Simulation summary

formula, space group, system, functional, result
Co₃CuO₄, "P4₂/mmc, #131", -, r2SCAN+U, net magnetization 0.00 μB/atom
Cu₂Ag₂F₇, "C2/m, #12", -, HSE06, calculated lowest direct bandgap 0.30 eV
BaW2TeO9, P21, "O vacancy, site 2a at 0.21 0.68 0.06", HSE06, (0/2+) charge transition level above the VBM 3.38 eV; (0/2+) charge transition level below the CBM 1.23 eV
NbHf₂GeO₈, "Cmmm, #65", -, PBEsol, average volume per atom 11.6 A^3/atom
"P63mc AlN(10-10) on Pnma SrCO3(001), fit 3", -, -, r2SCAN+rVV10, work of separation (WoS) 1.81 J/m²; smallest cross-interface atomic separation 1.96 angstrom; interfacial dipole energy 4.11 eV
IrSr₃, "P6₃22, #182", -, HSE06, heat of formation -0.14 eV atom⁻¹
Pd₃MnSr₂Ge₄, "P-4m2, #115", -, r²SCAN, strontium electric field gradient (V_zz) 1.61 ×10²¹ V/m²; Sr quadrupolar asymmetry parameter η_Q 0.05; Sr NQCC (absolute value) 11.9 MHz; highest ν_NQR(Sr) 1.98 MHz; manganese electric field gradient (V_zz) 1.99 ×10²¹ V/m²; Mn quadrupolar asymmetry parameter η_Q 0.00
WSnCaO₆, "P-31c, #163", -, r²SCAN, calcium electric field gradient (V_zz) 0.23 ×10²¹ V/m²; Ca quadrupolar asymmetry parameter η_Q 0.00; Ca NQCC (absolute value) 0.226 MHz; highest ν_NQR(Ca) 0.048 MHz; tin electric field gradient (V_zz) 3.20 ×10²¹ V/m²; Sn quadrupolar asymmetry parameter η_Q 0.00
Cs6K3GaSb4, P63/mmc, -, r2SCAN+rVV10 shifted to the HSE06 gap, calculated onset energy in excess of the band gap E_g 0.31 eV; direct optical absorption onset E_onset at 10 μm⁻¹ 1.98 eV; direct optical absorption coefficient α at λ = 589 nm 18 per μm; η_max of an ideal 0.5 μm thick solar cell (direct transitions only) 22.9 %
Co3AlO6, R3, "element: O, hole: whole", r²SCAN, ΔE (1st peak − 1st inflection point) 0.4 eV
(110)-oriented HgMgSi₂As₄ surface, "I-4, #82", "As-terminated, with HgSi beneath, from the bulk band edges", HSE06, surface EA 4.07 eV
Sc3FeC3, Cmcm, "Pt substituting for Fe, 1 in 4", PET-OMat-S (machine-learned potential), substitutional energy 0.37 eV